When FeZn₂Zr₃ [#65] is calculated with r2SCAN meta-GGA, the ΔE_hull is 46 meV/atom, the atomisation energy per atom is 4.33 eV atom⁻¹, the electronic DOS g(EF) is 0.56 per eV per atom, the unenhanced Sommerfeld coefficient γ is 7.92 mJ/(mol K²) and the calculated density is 7.12 g/cm3.
We ran r2SCAN meta-GGA on AgBaPd₂ [#166] and found that its ΔE_hull is 87 meV/atom, its atomisation energy per atom is 3.69 eV atom⁻¹, its electronic DOS g(EF) is 0.32 per eV per atom, its unenhanced Sommerfeld coefficient γ is 3.04 mJ/(mol K²) and its calculated density is 7.63 g/cm3.
We ran r2SCAN meta-GGA on CuGe₆Yb₂ [#38] and found that its ΔE_hull is 68 meV/atom, its atomisation energy per atom is 3.83 eV atom⁻¹, its electronic DOS g(EF) is 0.58 per eV per atom, its unenhanced Sommerfeld coefficient γ is 12.33 mJ/(mol K²), its calculated density is 8.03 g/cm3 and its formation enthalpy with spin-orbit coupling is -0.367 eV atom⁻¹.
When Al₁₂Mg₁₆Zr [#160] is calculated with r2SCAN meta-GGA, the ΔE_hull is 36 meV/atom, the atomisation energy per atom is 2.68 eV atom⁻¹, the electronic DOS g(EF) is 0.36 per eV per atom, the unenhanced Sommerfeld coefficient γ is 24.9 mJ/(mol K²) and the calculated density is 2.36 g/cm3.
We ran r²SCAN+rVV10 on Ag₃Br₁₀K₄ [#139] and found that its ΔE_hull is 22 meV/atom, its atomisation energy per atom is 2.75 eV atom⁻¹, its electronic DOS g(EF) is 0.29 per eV per atom, its unenhanced Sommerfeld coefficient γ is 11.6 mJ/(mol K²) and its calculated density is 4.06 g/cm3.
We ran r2SCAN meta-GGA on Cu2PaF8 [I-42m] and found that its ΔE_hull is 34 meV/atom, its atomisation energy per atom is 4.84 eV atom⁻¹, its electronic DOS g(EF) is 0.99 per eV per atom, its unenhanced Sommerfeld coefficient γ is 25.6 mJ/(mol K²), its calculated density is 6.01 g/cm3 and its formation enthalpy with spin-orbit coupling is -2.923 eV atom⁻¹.
When Pb₇Tl₂ [#162] is calculated with r2SCAN meta-GGA, the ΔE_hull is 5 meV/atom, the atomisation energy per atom is 2.66 eV atom⁻¹, the electronic DOS g(EF) is 0.45 per eV per atom, the unenhanced Sommerfeld coefficient γ is 9.54 mJ/(mol K²), the calculated density is 11.08 g/cm3 and the formation enthalpy with spin-orbit coupling is -0.007 eV atom⁻¹.
When V2Pd6Au [Fmmm] is calculated with r2SCAN meta-GGA, the ΔE_hull is 16 meV/atom, the atomisation energy per atom is 4.39 eV atom⁻¹, the electronic DOS g(EF) is 0.41 per eV per atom, the unenhanced Sommerfeld coefficient γ is 8.73 mJ/(mol K²), the calculated density is 11.52 g/cm3 and the formation enthalpy with spin-orbit coupling is -0.247 eV atom⁻¹.